Simulation summary

At the r2SCAN+rVV10 level, an ordered Hg0.2Cd0.8S(11-20) slab (R3m, rhombohedral) (HgCd4S5-terminated, with HgCd4S5 beneath) shows a mean tensile surface stress (τ11 + τ22)/2 of 0.2 N/m.